Computed values

Ba3N3Os(10-12) (P63/m, #176) was studied in r²SCAN, where its surface energy equals 0.59 J/m². Within r²SCAN, KPa2S3 (P63/mmc) is found to have a magnetisation of 0.076 T and a spin polarisation at Fermi level of -1 %. Within PBEsol, CaPb2S3 (P-3m1, #164) (on the lattice of CaSn2S3) is found to have a shear modulus (Hill average) of 36.50 GPa, a Young's modulus (Hill average) of 93.92 GPa, an elastic constant C11 of 117.3 GPa, an elastic constant C12 of 40.53 GPa and an elastic constant C13 of 59.81 GPa. RhPO4 (Imma) was studied in r²SCAN + spin-orbit coupling (remark: The undoped crystal's own electrons and holes change the coefficient by 10 μV/K or more up to 10¹⁸ per cm³ at 900 K, and the second set's often at heavier doping and lower temperature too. Those values hang on the gap, and on giving electrons and holes the same relaxation time. r2SCAN usually makes a gap too narrow. HSE06 gives these bands a gap of 3.14 eV), where its undoped Seebeck coefficient with scattering by density of states (900 K) equals -762 μV/K. Ni2InAl (P63/mmc) was studied in r²SCAN, where its unscreened plasma energy of free electrons equals 5.96 eV, its least unscreened plasma energy over polarisations equals 5.43 eV, its lowest plasmon equals 14.51 eV, its sunlight absorbed by an opaque piece equals 43 %, its daylight through a 10 nm film equals 34 % and its width of hyperbolic range equals 0.00 eV. Within r²SCAN, IrSn2 (Cmce, #64) is found to have a permittivity at 633 nm (ε1) of 4.6 and a permittivity at 633 nm (ε2) of 13. CoGeU (P63/mmc, #194) was studied in r²SCAN, where its interband ε2 (3 eV) equals 16 and its interband ε2 (5 eV) equals 9.6. Pd6Si5 (P21/m) was studied in r²SCAN, where its mean Bader basin volume (Pd) equals 17.1 Å³ and its mean Bader basin volume (Si) equals 12.3 Å³. Within r²SCAN+rVV10, rhombohedral Al4C3 (0001)/orthorhombic P (010) is found to have a work of separation of 0.502 J/m², a shortest distance across of 2.68 Å and an interface dipole of -0.215 eV. Within r²SCAN, BaO6SiTe (P312, #149) (at 600 K) is found to have a frequency below which heat is carried (50%) of 77 cm-1 and a frequency below which heat is carried (90%) of 251 cm-1. Ca5Au2Ga (I4/mcm) was studied in r²SCAN, where its unscreened plasma energy of free electrons equals 2.59 eV, its lowest plasmon equals 10.55 eV, its plasmonic quality −ε1/ε2 at 633 nm equals 0.78, its sunlight absorbed by an opaque piece equals 34 %, its daylight through a 10 nm film equals 38 % and its width of hyperbolic range equals 0.00 eV. BBi2Pd6 (Fm-3m, #225) was studied in r²SCAN, where its bulk modulus equals 132 GPa. Ag3S4V (Pmn21, #31) was studied in r²SCAN, where its elastic constant (C11) equals 63.0 GPa, its elastic constant (C12) equals 46.8 GPa, its elastic constant (C13) equals 53.5 GPa, its elastic constant (C22) equals 66.4 GPa, its elastic constant (C23) equals 54.7 GPa and its elastic constant (C33) equals 99.4 GPa. Within r²SCAN with HSE06 band edges, Er on Bi's site in Bi6ZnO7(PO4)2 (C2) (site 4c at 0.03 0.54 0.74) (remark: 4f levels left out) is found to have a transition level above valence band (+1/0) of 0.72 eV and a transition level below conduction band (+1/0) of 3.33 eV. CuFS2 (C2221, #20) was studied in r²SCAN+rVV10, where its energy of formation equals -0.74 eV per atom. Within r²SCAN's bands fitted to HSE06's (without spin-orbit coupling), half-Heusler ScNiSb (F-43m) (temperature: 300, bands: hse06, carriers: holes, doping: 19) is found to have a band gap of the bands used, in HSE06 of 0.39 eV. Al2Cu2HfNi2Ti (P-4m2, #115) was studied in r²SCAN, where its electrons per atom (filled shells, Hf 5d) equals 3.4, its band centre from the Fermi level (filled shells, Hf 5d) equals -2.86 eV, its electrons per atom (filled shells, Ti 3d) equals 3.0, its band centre from the Fermi level (filled shells, Ti 3d) equals -2.16 eV, its electrons per atom (filled shells, Ni 3d) equals 8.8 and its band centre from the Fermi level (filled shells, Ni 3d) equals -2.15 eV. Within HSE06, NTiV2 (P4/nmm, #129) is found to have a volume of 11.4 Å³ per atom. Within r²SCAN, B2Co5NbSc2 (P4/mbm, #127) is found to have a field gradient Vzz (Sc) of 2.41 ×10²¹ V/m², a field gradient's asymmetry (Sc) of 0.36, a quadrupole coupling size (Sc) of 12.8 MHz, a highest NQR line (Sc) of 2.71 MHz, a field gradient Vzz (Nb) of 0.92 ×10²¹ V/m² and a field gradient's asymmetry (Nb) of 0.00. zinc-blende BeTe (-2.4% uniaxial strain along [110]) was studied in HSE06, where its density equals 5.162 g/cm³, its mean distance to the nearest neighbour equals 2.416 Å, its shortest distance from Be to its first shell of neighbours equals 2.416 Å, its longest distance from Be to its first shell of neighbours equals 2.436 Å and its mean transverse strain equals 0.468 %. Experimentally, unstrained BeTe (F-43m) has a density of 5.09 g/cm³. Within r²SCAN, Pd5Pt2 (C2/m, #12) is found to have an elastic constant (C44) of 90.7 GPa, an elastic constant (C55) of 48.6 GPa, an elastic constant (C66) of 86.7 GPa, an elastic constant (C15) of -26.4 GPa, an elastic constant (C25) of 6.0 GPa and an elastic constant (C35) of 29.6 GPa. The (11-20) surface of CdIn4Sb4S (R3m) (6.8 Å film) was studied in SG4, where its surface electron affinity equals 4.19 eV. Within LAK, ordered GaP0.25Sb0.75 (Cm, #8) is found to have a density of states within about 0.4 eV of the Fermi level of 0.036 states/eV per atom. Within r²SCAN, CeHPt (Cmcm, #63) is found to have a states at the Fermi level of 0.73 per eV per atom.